{"compound": "Pr₂CuN₃", "space_group": "Immm", "method": "PBEsol", "volume of the unit cell [Å³]": 155.2, "number of formula units Z": 2, "volume per atom [Å³]": 12.93}
{"compound": "TlPbIBr2", "space_group": "Cmc21", "method": "PET-OMat-S (machine-learned potential)", "cell volume V (Z = 4) [Å³]": 779.9, "volume per atom [Å³]": 38.99}
{"compound": "In₄AsP₃", "space_group": "P4̄3m", "method": "LDA", "cell volume (8 atoms) [Å³]": 202.8}
{"compound": "InSn", "space_group": "Pm3̄m", "method": "vdW-DF3-opt2", "volume of the conventional unit cell (2 atoms) [Å³]": 53.92}
{"compound": "NaBaCdSb", "space_group": "F4̄3m", "method": "PET-OMat-S+D3(BJ) (machine-learned potential)", "unit cell volume [Å³]": 508.3, "number of atoms in the cell": 16}
{"compound": "CsRbH₂Cl₄", "space_group": "I422", "method": "vdW-DF3-opt2", "volume of the unit cell [Å³]": 437.1, "number of atoms in the cell": 16}
{"compound": "Dy3GaS6", "space_group": "Cmc21", "method": "r²SCAN+rVV10", "unit-cell volume (40 atoms) [Å³]": 898.8}
{"compound": "Pb₇S₆Se", "space_group": "C2/m", "method": "PBE", "unit cell volume (Z = 2) [Å³]": 770.4, "volume per atom [Å³]": 27.51}
{"compound": "Sc₃AlN₄", "space_group": "R3̄m", "method": "PBE", "cell volume V (hexagonal axes) [Å³]": 258.5, "number of formula units Z": 3, "volume per atom [Å³]": 10.77}
{"compound": "alpha2-Ti₃Ga", "method": "PBEsol", "cell volume (8 atoms) [Å³]": 126.2, "volume per atom [Å³]": 15.78}
{"compound": "SrLaCuSe₃", "space_group": "P2₁/m", "method": "PBEsol", "volume of the conventional unit cell (Z = 2) [Å³]": 317.9}
{"compound": "MgYZn4", "space_group": "Immm", "method": "r²SCAN", "unit cell volume (12 atoms) [Å³]": 222.4}